First-principles data

Ca7Nb2O12 in R32, #155
functional: MS2
total spin moment: 0.00 μB/formula unit

CoCrF6K in F-43m, #216
functional: r²SCAN+U
magnetic moment per formula unit: 6.00 μB

β-InSe in P63/mmc, #194
functional: r²SCAN+rVV10
net moment: 0.00 μB/formula unit

Rb2Te in Fddd
functional: r²SCAN+rVV10
net magnetic moment: 0.00 μB per formula unit

Cd3Cu2Y4 in P2/m, #10
functional: r2SCAN
net moment: 0.00 μB/formula unit

GdTaSbO in P4/nmm
functional: HSE06
remark: another spin order may be lower
magnetic moment: 6.76 μB/formula unit

Na3CaFe2(PO4)3 in Cmcm
functional: r²SCAN+U
magnetic moment per formula unit: 0.00 μB

K2PdBr5 in C2/m
functional: r²SCAN+rVV10
magnetic moment per formula unit: 0.00 μB